First-principles data

We ran r²SCAN on CuPt₃Co₂ (space group P4/mmm, tetragonal) and found that its bare Drude plasma energy is 6.49 eV, its minimum unscreened plasma energy over polarizations is 5.68 eV, its localized surface plasmon resonance quality factor −ε1/ε2 at 633 nm is 0.40, its αs (opaque sample) is 31 %, its visible light transmittance of a 10 nm film is 17 % and its hyperbolic window width is 0.00 eV. We ran r²SCAN on AlCuTm (space group P-62m, hexagonal) and found that its bare Drude plasma energy is 4.19 eV, its minimum unscreened plasma energy over polarizations is 3.84 eV, its lowest plasmon energy ħω_pl is 14.75 eV, its localized surface plasmon resonance quality factor −ε1/ε2 at 633 nm is 0.11, its αs (opaque sample) is 41 % and its visible light transmittance of a 10 nm film is 24 %. When IrPtBa₂N₂ (space group Pmmm, orthorhombic) is calculated with r²SCAN, the bare Drude plasma energy is 4.69 eV, the minimum unscreened plasma energy over polarizations is 1.68 eV, the lowest plasmon energy ħω_pl is 22.64 eV, the αs (opaque sample) is 50 % and the hyperbolic window width is 0.87 eV. When Am2O2Cl (space group P-3m1) is calculated with r²SCAN, the bare Drude plasma energy is 1.06 eV, the minimum unscreened plasma energy over polarizations is 0.89 eV, the αs (opaque sample) is 84 %, the visible light transmittance of a 10 nm film is 82 % and the mean ε2 over 800–2500 nm (interband only, no Drude term) is 3.0. We ran r²SCAN on Al₉Pd₂La₃ (space group Immm, orthorhombic) and found that its bare Drude plasma energy is 2.88 eV, its minimum unscreened plasma energy over polarizations is 2.38 eV, its lowest plasmon energy ħω_pl is 13.46 eV, its localized surface plasmon resonance quality factor −ε1/ε2 at 633 nm is 0.09, its αs (opaque sample) is 41 % and its visible light transmittance of a 10 nm film is 19 %. We ran r²SCAN on Ir₂Ta (space group C2/m, monoclinic) and found that its bare Drude plasma energy is 3.79 eV, its minimum unscreened plasma energy over polarizations is 3.02 eV, its lowest plasmon energy ħω_pl is 14.44 eV, its αs (opaque sample) is 43 %, its visible light transmittance of a 10 nm film is 14 % and its hyperbolic window width is 0.00 eV. We ran r²SCAN on Pt₅RhZr₂ (space group Pbam, orthorhombic) and found that its bare Drude plasma energy is 3.50 eV, its minimum unscreened plasma energy over polarizations is 3.41 eV, its lowest plasmon energy ħω_pl is 12.90 eV, its αs (opaque sample) is 45 %, its visible light transmittance of a 10 nm film is 15 % and its hyperbolic window width is 0.00 eV. When Zn₁₃Au (space group C2/m, monoclinic) is calculated with r²SCAN, the bare Drude plasma energy is 6.22 eV, the minimum unscreened plasma energy over polarizations is 5.55 eV, the lowest plasmon energy ħω_pl is 12.15 eV, the localized surface plasmon resonance quality factor −ε1/ε2 at 633 nm is 0.64, the αs (opaque sample) is 22 % and the visible light transmittance of a 10 nm film is 9 %. When Y6Mg2C (space group C2/m) is calculated with r²SCAN, the bare Drude plasma energy is 1.16 eV, the minimum unscreened plasma energy over polarizations is 0.88 eV, the lowest plasmon energy ħω_pl is 11.35 eV, the localized surface plasmon resonance quality factor −ε1/ε2 at 633 nm is 0.05, the αs (opaque sample) is 48 % and the visible light transmittance of a 10 nm film is 36 %. When In₄IrRhLa₂ (space group Amm2, orthorhombic) is calculated with r²SCAN, the bare Drude plasma energy is 3.64 eV, the minimum unscreened plasma energy over polarizations is 3.54 eV, the lowest plasmon energy ħω_pl is 12.65 eV, the αs (opaque sample) is 47 %, the visible light transmittance of a 10 nm film is 23 % and the hyperbolic window width is 0.00 eV. We ran r²SCAN on LaNbGa (space group P4/nmm) and found that its bare Drude plasma energy is 3.39 eV, its minimum unscreened plasma energy over polarizations is 1.95 eV, its lowest plasmon energy ħω_pl is 13.82 eV, its αs (opaque sample) is 44 %, its visible light transmittance of a 10 nm film is 22 % and its hyperbolic window width is 0.00 eV. We ran r²SCAN on Ni₃MgSi₆ (space group R-3m, rhombohedral) and found that its bare Drude plasma energy is 5.31 eV, its minimum unscreened plasma energy over polarizations is 4.59 eV, its lowest plasmon energy ħω_pl is 19.21 eV, its αs (opaque sample) is 48 %, its visible light transmittance of a 10 nm film is 28 % and its hyperbolic window width is 0.00 eV. When Sr2LaIn2Sb4 (space group C2/m) is calculated with r2SCAN+rVV10, the bare Drude plasma energy is 2.21 eV, the minimum unscreened plasma energy over polarizations is 1.47 eV, the lowest plasmon energy ħω_pl is 12.78 eV, the αs (opaque sample) is 58 %, the visible light transmittance of a 10 nm film is 30 % and the hyperbolic window width is 0.00 eV. When AlAu₄Ti (space group Cmmm, orthorhombic) is calculated with r²SCAN, the bare Drude plasma energy is 3.53 eV, the minimum unscreened plasma energy over polarizations is 3.06 eV, the lowest plasmon energy ħω_pl is 11.23 eV, the αs (opaque sample) is 47 %, the visible light transmittance of a 10 nm film is 22 % and the hyperbolic window width is 0.00 eV. When Zn₇AuAg₂ (space group Cm, monoclinic) is calculated with r²SCAN, the bare Drude plasma energy is 7.24 eV, the minimum unscreened plasma energy over polarizations is 6.88 eV, the lowest plasmon energy ħω_pl is 10.42 eV, the localized surface plasmon resonance quality factor −ε1/ε2 at 633 nm is 0.77, the αs (opaque sample) is 23 % and the visible light transmittance of a 10 nm film is 19 %. We ran r²SCAN on AlCu₂Y₂ (space group P4/mbm, tetragonal) and found that its bare Drude plasma energy is 4.12 eV, its minimum unscreened plasma energy over polarizations is 3.68 eV, its lowest plasmon energy ħω_pl is 13.39 eV, its localized surface plasmon resonance quality factor −ε1/ε2 at 633 nm is 0.31, its αs (opaque sample) is 39 % and its visible light transmittance of a 10 nm film is 31 %. We ran r2SCAN+rVV10 on La6YS8 (space group Fm-3m) and found that its bare Drude plasma energy is 3.64 eV, its lowest plasmon energy ħω_pl is 1.90 eV, its photon-energy span of the clear window above the plasmon is 0.00 eV, its αs (opaque sample) is 53 %, its visible light transmittance of a 10 nm film is 81 % and its mean ε2 over 800–2500 nm (interband only, no Drude term) is 4.7. When ZrY₄P₅ (space group I4/mmm, tetragonal) is calculated with r²SCAN, the bare Drude plasma energy is 3.25 eV, the minimum unscreened plasma energy over polarizations is 2.56 eV, the lowest plasmon energy ħω_pl is 16.83 eV, the αs (opaque sample) is 61 %, the visible light transmittance of a 10 nm film is 39 % and the hyperbolic window width is 0.00 eV. When SrAg5 (space group P6/mmm) is calculated with r²SCAN, the bare Drude plasma energy is 6.50 eV, the minimum unscreened plasma energy over polarizations is 5.47 eV, the lowest plasmon energy ħω_pl is 3.41 eV, the photon-energy span of the clear window above the plasmon is 0.00 eV, the localized surface plasmon resonance quality factor −ε1/ε2 at 633 nm is 2.3 and the αs (opaque sample) is 21 %. We ran r²SCAN on Pt2Ag3Au4 (space group C2/m) and found that its bare Drude plasma energy is 5.77 eV, its minimum unscreened plasma energy over polarizations is 5.41 eV, its localized surface plasmon resonance quality factor −ε1/ε2 at 633 nm is 0.58, its αs (opaque sample) is 32 %, its visible light transmittance of a 10 nm film is 29 % and its hyperbolic window width is 0.00 eV. When Ag5BiS6 (space group C2/m) is calculated with r²SCAN, the bare Drude plasma energy is 3.13 eV, the minimum unscreened plasma energy over polarizations is 1.43 eV, the lowest plasmon energy ħω_pl is 2.42 eV, the photon-energy span of the clear window above the plasmon is 0.00 eV, the localized surface plasmon resonance quality factor −ε1/ε2 at 633 nm is 0.15 and the αs (opaque sample) is 50 %. When Ru₂BaSi₂ (space group I4/mmm, tetragonal) is calculated with r²SCAN, the bare Drude plasma energy is 3.05 eV, the minimum unscreened plasma energy over polarizations is 2.57 eV, the lowest plasmon energy ħω_pl is 12.66 eV, the αs (opaque sample) is 57 %, the visible light transmittance of a 10 nm film is 37 % and the hyperbolic window width is 0.00 eV. We ran r²SCAN on Pd₄Nb₅P₄ (space group I4/m, tetragonal) and found that its bare Drude plasma energy is 2.61 eV, its minimum unscreened plasma energy over polarizations is 2.56 eV, its lowest plasmon energy ħω_pl is 21.36 eV, its αs (opaque sample) is 44 %, its visible light transmittance of a 10 nm film is 22 % and its hyperbolic window width is 0.00 eV. We ran r²SCAN on Zn₅Nd (space group P6/mmm, hexagonal) and found that its bare Drude plasma energy is 4.60 eV, its minimum unscreened plasma energy over polarizations is 4.30 eV, its lowest plasmon energy ħω_pl is 12.74 eV, its αs (opaque sample) is 41 %, its visible light transmittance of a 10 nm film is 18 % and its hyperbolic window width is 0.00 eV. We ran r²SCAN on InZn₂Sc (space group Amm2, orthorhombic) and found that its bare Drude plasma energy is 4.63 eV, its minimum unscreened plasma energy over polarizations is 3.96 eV, its lowest plasmon energy ħω_pl is 13.01 eV, its localized surface plasmon resonance quality factor −ε1/ε2 at 633 nm is 0.16, its αs (opaque sample) is 39 % and its visible light transmittance of a 10 nm film is 23 %. We ran r²SCAN on MgTi4GaC2 (space group P-6m2) and found that its bare Drude plasma energy is 3.73 eV, its minimum unscreened plasma energy over polarizations is 1.73 eV, its lowest plasmon energy ħω_pl is 13.43 eV, its αs (opaque sample) is 48 %, its visible light transmittance of a 10 nm film is 29 % and its hyperbolic window width is 0.00 eV. We ran r²SCAN on AuRh₃La₂As₄ (space group P-4m2, tetragonal) and found that its bare Drude plasma energy is 3.67 eV, its minimum unscreened plasma energy over polarizations is 2.71 eV, its lowest plasmon energy ħω_pl is 15.08 eV, its αs (opaque sample) is 48 %, its visible light transmittance of a 10 nm film is 34 % and its hyperbolic window width is 0.00 eV. We ran r²SCAN on Zn₃AuNi₂ZrHf₂ (space group Amm2, orthorhombic) and found that its bare Drude plasma energy is 3.62 eV, its minimum unscreened plasma energy over polarizations is 2.42 eV, its lowest plasmon energy ħω_pl is 14.14 eV, its αs (opaque sample) is 43 %, its visible light transmittance of a 10 nm film is 15 % and its hyperbolic window width is 0.00 eV. We ran r²SCAN on Ti₄CP₂N (space group P-3m1, trigonal) and found that its bare Drude plasma energy is 3.54 eV, its minimum unscreened plasma energy over polarizations is 2.95 eV, its lowest plasmon energy ħω_pl is 21.27 eV, its αs (opaque sample) is 46 %, its visible light transmittance of a 10 nm film is 22 % and its hyperbolic window width is 0.00 eV. We ran r²SCAN on Y2BiO2 (space group I4/mmm) and found that its bare Drude plasma energy is 4.81 eV, its minimum unscreened plasma energy over polarizations is 0.27 eV, its lowest plasmon energy ħω_pl is 2.31 eV, its photon-energy span of the clear window above the plasmon is 0.40 eV and its αs (opaque sample) is 46 %. We ran r²SCAN on Y3Rh7Pt2 (space group R-3m) and found that its bare Drude plasma energy is 3.52 eV, its minimum unscreened plasma energy over polarizations is 3.37 eV, its lowest plasmon energy ħω_pl is 9.67 eV, its localized surface plasmon resonance quality factor −ε1/ε2 at 633 nm is 0.37, its αs (opaque sample) is 33 % and its visible light transmittance of a 10 nm film is 18 %. We ran r²SCAN on TiPdCuZn (space group F-43m) and found that its bare Drude plasma energy is 4.12 eV, its lowest plasmon energy ħω_pl is 13.39 eV, its localized surface plasmon resonance quality factor −ε1/ε2 at 633 nm is 0.02, its αs (opaque sample) is 45 %, its visible light transmittance of a 10 nm film is 31 % and its mean ε2 over 800–2500 nm (interband only, no Drude term) is 34.